Calculated properties

At the r2SCAN+U level, Mo4O11 (Cc) shows a NN Mo–O separation of 1.75 Å.
According to r2SCAN+rVV10, FrNbSe3 (P63mc) has a NN Nb–Se separation of 2.44 Å and a NN Fr–Se separation of 3.82 Å.
At the r2SCAN level, Rb4NaMg3F12 (Im-3m) shows a NN Mg–F separation of 1.92 Å, a NN Na–F separation of 2.23 Å and a NN Rb–F separation of 2.93 Å.
According to r2SCAN, NdSmO2Se (P3m1) has a NN Sm–O separation of 2.33 Å, a NN Nd–O separation of 2.38 Å and a NN Sm–Se separation of 3.04 Å.
According to r2SCAN+U, Ba2GdFeO6 (Fm-3m) has a NN Fe–O separation of 1.88 Å, a NN Gd–O separation of 2.24 Å and a NN Ba–O separation of 2.92 Å.
According to r2SCAN, WMo5 (C2/m) has a Mo–Mo nearest-neighbor distance of 2.73 Å and a NN W–Mo separation of 2.73 Å.
According to r2SCAN+rVV10, RbCaCuCl4 (P21/m) has a NN Cu–Cl separation of 2.25 Å, a NN Ca–Cl separation of 2.69 Å and a NN Rb–Cl separation of 3.10 Å.
According to r2SCAN, ThHg3 (P63/mmc) has a Hg–Hg nearest-neighbor distance of 3.13 Å and a NN Th–Hg separation of 3.21 Å.
At the r2SCAN level, AcBrF2 (Cmcm) shows a NN Ac–F separation of 2.53 Å and a NN Ac–Br separation of 3.17 Å.
According to r2SCAN+rVV10, C16H12CdN2O8 (P2/c) has a NN H–C separation of 1.08 Å, a NN C–O separation of 1.24 Å, a NN N–C separation of 1.35 Å, a C–C nearest-neighbor distance of 1.38 Å and a NN Cd–O separation of 2.20 Å.
According to r2SCAN+U, Mn6Cr9O20 (Cm) has a NN Mn–O separation of 1.95 Å and a NN Cr–O separation of 1.97 Å.
At the r2SCAN level, aktashite (Cu6Hg3As4S12) shows a NN Cu–S separation of 2.26 Å, a NN As–S separation of 2.28 Å and a NN Hg–S separation of 2.54 Å.
According to r2SCAN, Sc6PdAl3 (P21/m) has a NN Sc–Pd separation of 2.75 Å and a NN Sc–Al separation of 2.86 Å.
According to r2SCAN, Ta2CoB2 (Immm) has a B–B nearest-neighbor distance of 1.89 Å, a NN Co–B separation of 2.13 Å and a NN Ta–B separation of 2.40 Å.
At the r2SCAN level, CaRh2TeO6 (R3) shows a NN Rh–O separation of 2.01 Å, a NN Te–O separation of 2.09 Å and a NN Ca–O separation of 2.32 Å.
At the r2SCAN level, BaLa2PtO5 (P4/mbm) shows a NN Pt–O separation of 2.01 Å, a NN La–O separation of 2.34 Å and a NN Ba–O separation of 2.97 Å.
At the r2SCAN level, Y2Pt3Zn5 (Cmc21) shows a NN Pt–Zn separation of 2.53 Å, a Zn–Zn nearest-neighbor distance of 2.57 Å and a NN Y–Pt separation of 2.80 Å.
At the r2SCAN+rVV10 level, HgPoCl (C2/m) shows a NN Hg–Cl separation of 2.57 Å and a NN Hg–Po separation of 2.84 Å.
According to r2SCAN, YScNiRu (P4mm) has a NN Sc–Ru separation of 2.75 Å, a NN Sc–Ni separation of 2.77 Å and a NN Y–Ru separation of 2.92 Å.
According to r2SCAN, TlV3O8 (P21/m) has a NN V–O separation of 1.59 Å and a NN Tl–O separation of 2.79 Å.
At the r2SCAN level, NbCo2Ru (P4/mmm) shows a NN Co–Ru separation of 2.64 Å and a NN Nb–Co separation of 2.64 Å.
According to r2SCAN, YZr2N3 (I4/mmm) has a NN Zr–N separation of 2.25 Å and a NN Y–N separation of 2.34 Å.
At the r2SCAN level, SrAlSiH (P3m1) shows a NN Al–H separation of 1.74 Å, a NN Al–Si separation of 2.48 Å and a NN Sr–H separation of 2.50 Å.
At the r2SCAN level, Sr2PoO4 (Pbam) shows a NN Po–O separation of 2.22 Å and a NN Sr–O separation of 2.52 Å.